## CsNpCuS3 (space group Cmcm)
HSE results
remark: doubtful
calculated Eg: 1.86 eV

## LaPt₂Al (space group No. 166)
GGA-PBEsol results
lowest zone-centre optic mode frequency (negative when imaginary): 92.52 cm^-1

## antimony chloride oxide (space group No. 12)
r2SCAN+rVV10 results
calculated Eg: 3.29 eV

## Ca5Sb4 (space group Cmce)
r2SCAN+rVV10 results
bulk modulus of elasticity: 42.1 GPa

## AgAu3Zn6 (space group P21/m)
r²SCAN results
calculated Eg: 0.00 eV

## hexagonal perovskite Ba₅Ta₄O₁₅
r²SCAN results
⟨V_Bader⟩(Ba): 21.7 Å^3
⟨V_Bader⟩(Ta): 9.3 Å^3
⟨V_Bader⟩(O): 13.3 Å^3

## C₅H₁₀N₃O₄P (space group No. 2)
r2SCAN+rVV10 results
Pugh ratio (K/G): 2.86
longitudinal sound velocity vL: 4.06 km s⁻¹
transverse sound velocity: 1.99 km s⁻¹
average speed of sound: 2.23 km s⁻¹
θ_Debye: 321 K
minimum lattice thermal conductivity: 1.0 W/m-K

## Ag₁₂GaSn₃ (space group No. 123)
r²SCAN results
interband ε2 at 3 eV: 8.6
interband ε2 at 5 eV: 4.3